Computed values

monoclinic Al5Pt2Ti in P2/m, No. 10; HSE12s; density of states within about 0.2 eV of the Fermi energy: 0.354 states/eV per atom
monoclinic CrFe2K2Se4 in C2/m, No. 12; HSE06 hybrid DFT; calculated minimum direct band gap: 1.53 eV
trigonal yttrium oxyfluoride, Y_i center; HSE06 hybrid DFT; zero-phonon line energy E_ZPL for capture of a hole by the defect with charge +2: 4.30 eV; E_rel (h⁺ capture at q = +2): 0.92 eV; avg. phonon energy (h⁺ capture at q = +2): 61 meV; lower bound on the HR factor for hole capture at charge +2: 15.1; classical barrier for nonradiative hole capture in charge state +2: 3.09 eV; luminescence band maximum for radiative capture of a hole by the defect with charge +2: 3.38 eV
rhombohedral LaPo2Rb in R-3m, No. 166; r²SCAN+rVV10; average QTAIM atomic volume of Rb: 30.7 Å^3; average QTAIM atomic volume of La: 25.0 Å^3; average QTAIM atomic volume of Po: 57.9 Å^3
tetragonal AlCr2Si3 in P4mm, No. 99; r2SCAN meta-GGA; net magnetic moment μ: 0.17 μB/atom
tetragonal CoNbY in P4/nmm, No. 129; r2SCAN meta-GGA (remark: the magnetic order is undecided); net magnetic moment μ: 0.16 μB/atom
bulk 2H-tungsten disulfide, Ge_i migration, doubly positive; r2SCAN meta-GGA (remark: r2SCAN's barrier changed by -0.18 eV from the smaller supercell to the larger, so it may not be converged in the cell's size); migration energy in the (0 0 1) plane: 1.30 eV
tetragonal AuGaTe2 in P4_2/mbc, No. 135; r²SCAN+rVV10; net magnetic moment μ: 0.00 μB/atom
R-3m Bi2Se3(0001) on P42/nmc HfO2(101); r²SCAN+rVV10; work of separation per unit area: 0.31 J/m^2; minimum interfacial distance: 3.07 angstrom; dipole potential step across the interface: -0.24 eV
tetragonal BaCa2H14Ti2 in I4/mmm, No. 139; r2SCAN meta-GGA; distance between the nearest titanium and hydrogen atoms: 1.82 angstrom; distance between the nearest calcium and hydrogen atoms: 2.36 angstrom; distance between the nearest barium and hydrogen atoms: 2.74 angstrom
rhombohedral HfLa2O6Zn in R-3, No. 148; r2SCAN meta-GGA; 5d orbital population per La atom (occupied states): 1.2; lanthanum 5d band centre (filled states only, valence band top at zero): -2.69 eV; 4f orbital population per La atom (occupied states): 0.2; lanthanum 4f band centre (filled states only, valence band top at zero): -1.82 eV; 3d orbital population per Zn atom (occupied states): 9.9; zinc 3d band centre (filled states only, valence band top at zero): -4.09 eV
triclinic CaMo2O8Sr in P-1, No. 2, superlattice with a 2 + 2 repeat; MS-PBEl (remark: doubtful: it includes the strain energy of another functional's geometry); ΔE_f: -2.50 eV per atom
L-FMg2N; HSE06@PBE; calculated energy gap: 3.50 eV
hexagonal CuNiPdSi3Y3 in P-6, No. 174; WC; density of states within about 0.2 eV of the Fermi energy: 0.320 states/eV per atom
tetragonal Ir2VZn in P4/mmm, No. 123; r2SCAN meta-GGA; V-site V_zz: 0.45 ×10²¹ V/m²; quadrupole asymmetry parameter for vanadium: 0.00; magnitude of the V quadrupole coupling constant: 0.571 MHz; frequency of the uppermost V NQR line: 0.122 MHz; Zn-site V_zz: -0.86 ×10²¹ V/m²; quadrupole asymmetry parameter for zinc: 0.00
tetragonal FeGaPt6 in P4/mmm, No. 123; r2SCAN meta-GGA; compression modulus: 244 GPa